Calculated properties

CaTi$_{4}$(PO$_{4}$)$_{6}$ (R$\bar{3}$); DFT-r2SCAN; cell volume (hexagonal axes, 105 atoms) 1348 Å³